Computed values

| crystal | space group | case | method | remark | result | observed |
|---|---|---|---|---|---|---|
| InOBr/CdPSe₃ heterobilayer | - | - | r2SCAN+rVV10 with HSE06 band edges | - | conduction band step from CdPSe₃ to InOBr -0.457 eV | - |
| STO | No. 167 | F_O | HSE06 hybrid DFT | By its imaginary polar vibration the perfect crystal would distort at 0 K, and these numbers are for the undistorted form | (+/0) CTL above the VBM 3.40 eV; (+/0) CTL below the CBM 0.00 eV | - |
| Na3TlPa2Se6 | C2/m | - | r2SCAN+rVV10 | - | electron effective mass along b 4.7 m_e; electron effective mass at 4° from the normal to the ab plane 5.1 m_e; electron effective mass along a direction 4° from [100] 25 m_e | - |
| strontium cadmium titanium oxide SrCdTi₂O₆ | No. 15 | - | r2SCAN meta-GGA | - | n-type DOS effective mass 0.87 m_e; effective density of states in the conduction band at 300 K 2e+19 per cm³; energy distance from the lowest conduction band to the next 0.14 eV; effective mass of holes 3.0 m_e; hole DOS effective mass 3.0 m_e; hole effective density of states (Nv) at 300 K 1.3e+20 per cm³ | - |
| dhcp lanthanum | No. 194 | V_La[0], site 2a at 0 0 0, La-rich | r2SCAN meta-GGA | - | formation energy before geometry optimization 1.57 eV | - |
| Y₃CmV₄O₁₆ | No. 21 | - | r2SCAN meta-GGA | - | energy above hull (E_hull) 2 meV per atom; E_coh per atom 6.61 eV/atom; density ρ 4.98 g/cm3; total moment μ_tot 7 μB per formula unit; spin-orbit-corrected formation energy per atom -3.258 eV/atom | - |
| Al₂In₃N₃P₂ (010) surface | No. 8 | 7.2 Å film | r2SCAN meta-GGA | - | surface electron affinity (EA) 4.1 eV | - |
| yttrium antimonide Y₅Sb₃ | No. 62 | - | r2SCAN+rVV10 | - | g(EF) 0.67 per eV per atom | - |
| Ag₆AsF₁₂ | No. 148 | - | HSE06 hybrid DFT | - | largest magnitude of the magnetisation integrated over one Ag-centred atomic sphere 0.11 μB | - |
| ScKP₂S₆ | No. 43 | - | r2SCAN+rVV10 | - | electron effective mass m* 5.80 m_e | - |
| Fe-Ir compound FeIr₂ | No. 164 | - | DFT (PBEsol) | without LO-TO splitting | highest Γ-point phonon frequency 297 1/cm | - |
| BaAgSb | P-6m2 | - | r2SCAN+rVV10 | - | bulk modulus 46 GPa | - |
| InV(BF4)F2 | P1 | - | r2SCAN+U+rVV10 | - | elastic shear modulus 6.9 GPa; Young's modulus 17.6 GPa; transverse contraction ratio 0.27; density ρ 3.44 g/cm3; bulk modulus −V(∂P/∂V) 6.9 GPa; universal anisotropy 10 | - |
| Pd3AgSe | Pa-3 | - | r2SCAN meta-GGA | - | C11 147 GPa; C12 114 GPa; C44 28.3 GPa | - |
| Ni-Ir-Ga compound Ni₃IrGa | No. 14 | - | r2SCAN meta-GGA | - | nickel 3d density of states at the Fermi energy per eV per nickel atom 0.84; iridium 5d density of states at the Fermi energy per eV per iridium atom 0.94; gallium 4s density of states at the Fermi energy per eV per gallium atom 0.061; gallium 4p density of states at the Fermi energy per eV per gallium atom 0.18 | - |
| Ni2Co5CuAl8 | Amm2 | - | DFT (PBEsol) | - | near-Fermi-level density of states (DOS, window half-width ≈ 0.4 eV) 0.547 states/eV per atom; spin polarization near the Fermi level 3.09 %; largest local spin magnetic moment μ_spin 0.293 μB; mixing energy relative to NiCu₃Al₄ and NiCo₃Al₄ in the Cmmm structure 4.125 meV per atom | - |
| alpha-Sb₅O₇I | - | on the r2SCAN+rVV10 structure | HSE06 hybrid DFT | - | theoretical Eg 3.6 eV | optical gap 3.3 eV (2MC, single crystal, 298 K, optical absorption edge) |
| Ir-Ag-Au compound Ir₈AgAu | No. 10 | - | HSE03 | - | theoretical Eg 0.0 eV | - |
| TaN(112̄0) [P6̄2m] on Ti₂C(100) [Fd3̄m] | - | - | r2SCAN+rVV10 | - | d_min (film–substrate) 1.94 Å | - |
| TiF | P3m1 | - | r2SCAN+U+rVV10 | - | Ti 3d orbital occupancy per atom 2.6; F 2p orbital occupancy per atom 5.6 | - |
| MnGe2I6 | P-31m | - | r2SCAN+U+rVV10 | - | energy per unit area required to peel a layer from the bulk 13.2 meV/Å²; energy cost per atom of exfoliating a layer 67 meV per atom; monolayer IP 6.05 eV | - |
| R-3c CaCO3(10-14) on Pnna SnWO4(010), fit 3 | - | - | r2SCAN+rVV10 with HSE06 band edges | - | valence band step from SnWO₄ to CaCO₃ -2.26 eV; conduction band step from SnWO₄ to CaCO₃ 3.09 eV | - |
| Y2Pt9In | P4/mmm | - | r2SCAN meta-GGA | - | interband contribution to ε2 at 3 eV 15; interband contribution to ε2 at 5 eV 9.0 | - |
| Pd2PtSn8 | P-1 | - | r2SCAN meta-GGA | - | g(EF) 0.47 per eV per atom | - |
| CaMgAsO₄F | No. 15 | V_Mg | r2SCAN with HSE06 band edges | - | unpaired-electron count n_unp at a net charge of +3 1; unpaired-electron count n_unp at a net charge of +2 2; unpaired-electron count n_unp at a net charge of -1 1; unpaired-electron count n_unp at a net charge of -2 0.00 | - |
| glassy AlN | - | Yb_Al | HSE06 hybrid DFT | this method missed its lab check in oxides; a learned potential made the glass | SD of vertical charge transition level from E_VBM across defect sites (q: -1 → 0) 0.25 eV | - |
| cesium dititanate | No. 12 | - | r2SCAN meta-GGA | - | electron effective mass along b 1.9 m_e; electron effective mass along a 5.5 m_e | - |
| Sc4SiSe2 | Cmcm | - | r2SCAN meta-GGA | - | volume dependence of the magnetic moment, ∂ln m/∂ln V 2.30; bulk modulus −V(∂P/∂V) 83.3 GPa | - |
| Pt-Cu compound Pt₂Cu | No. 194 | (0001) surface, 19.7 Å film | DFT (PBEsol) | - | vacuum work function 5.8 eV | - |
| LiClF | No. 2 | - | r2SCAN+rVV10 | - | ΔHf -2.1 eV/atom | - |
| ZrAgAu6 | C2/m | - | r2SCAN meta-GGA | - | elastic shear modulus 32.7 GPa; Young's modulus 91.3 GPa; transverse contraction ratio 0.40; density ρ 16 g/cm3; bulk modulus −V(∂P/∂V) 145 GPa; universal anisotropy 1.3 | - |
| barium beryllium chloride BaBeCl₄ | No. 52 | - | r2SCAN+rVV10 | - | energy above hull (E_hull) 6 meV per atom; E_coh per atom 4.27 eV/atom; density ρ 3.09 g/cm3 | - |